Q: What does r2SCAN+rVV10 give for Ta₂WTe₄Se₂ in P3m1, No. 156?
A: The magnetic moment per formula unit is 0.01 μB.

Task: estimate the r2SCAN+rVV10 result for chlorine oxide trifluoride (ClOF₃) in P-1, No. 2.
Answer: magnetic moment per formula unit 0.00 μB

Task: estimate the r2SCAN+D4 result for (CNCl)₂(CO₂) in P-3m1, No. 164.
Answer: magnetic moment per formula unit 0.00 μB

Q: What does DFT-PBEsol give for TiPdNi2Ge2 in P4mm?
A: The magnetic moment per formula unit is 0.17 μB.

Task: estimate the v2-sregTM result for Co₅Ga in C2/m, No. 12.
Answer: magnetic moment per formula unit 7.84 μB

Task: estimate the DFT-r2SCAN result for MnPt5Si in P4/mmm.
Answer: magnetic moment per formula unit 4.36 μB

Q: What does DFT-PBEsol give for Cs₂CrFeCl₆ in C2/m, No. 12 (remark: other calculations of this phase find no net moment)?
A: The magnetic moment per formula unit is 7.15 μB.

Q: What does DFT-r2SCAN give for CaVO2 in C2/m?
A: The magnetic moment per formula unit is 0.00 μB.

Task: estimate the r2SCAN+U result for Co₁₆SiO₃(CO₃)₁₅ in R32, No. 155.
Answer: magnetic moment per formula unit 0.00 μB

Task: estimate the r2SCAN+U result for Mn₄NCl₅ in C2/c, No. 15.
Answer: magnetic moment per formula unit 0.00 μB

Q: What does BEEF-vdW give for Fe3Pd3Ni2 in Pmmm?
A: The magnetic moment per formula unit is 10.98 μB.

Task: estimate the vdW-DF-cx result for cobalt gallate (CoGa₂O₄) in Fd-3m, No. 227.
Answer: magnetic moment per formula unit 0.00 μB

Task: estimate the r2SCAN+rVV10 result for PdSiSe₃ in C2/m, No. 12.
Answer: magnetic moment per formula unit 0.00 μB

Q: What does r2SCAN+U give for Cu₆FeAlRh₆O₁₅ in P3m1, No. 156 (remark: the magnetic order is undecided)?
A: The magnetic moment per formula unit is 0.00 μB.

Q: What does DFT-PBEsol give for ZrCrRh₂ in Pmmm, No. 47?
A: The magnetic moment per formula unit is 0.00 μB.

Q: What does DFT-PBEsol give for Ca3LaSb3 in R3c?
A: The magnetic moment per formula unit is 0.00 μB.

Q: What does r2SCAN+rVV10 give for Li₂BaTe₂ in I4/mmm, No. 139?
A: The magnetic moment per formula unit is 0.00 μB.

Task: estimate the DFT-r2SCAN result for TiIr in P4/mmm, No. 123.
Answer: magnetic moment per formula unit 0.00 μB

Task: estimate the DFT-HSE06 result for CaRhCoP₂ in I-4m2, No. 119 (remark: doubtful: the cell's symmetry or starting geometry may have kept it from a lower structure; other calculations of this phase find no net moment).
Answer: magnetic moment per formula unit 1.47 μB

Task: estimate the DFT-r2SCAN result for Y₄TeSe₃ in P6₃/mmc, No. 194.
Answer: magnetic moment per formula unit 0.00 μB

Q: What does DFT-r2SCAN give for Au₂PbP₂ in Cmcm, No. 63?
A: The magnetic moment per formula unit is 0.00 μB.

Task: estimate the r2SCAN+rVV10 result for digallium pentatelluride (Ga₂Te₅) in P2₁/c, No. 14.
Answer: magnetic moment per formula unit 0.00 μB

Q: What does DFT-r2SCAN give for Hf₂Co₅B₄ in Fmmm, No. 69?
A: The magnetic moment per formula unit is 0.00 μB.

Task: estimate the DFT-PBE result for TaBeBC in P-3m1.
Answer: magnetic moment per formula unit 0.00 μB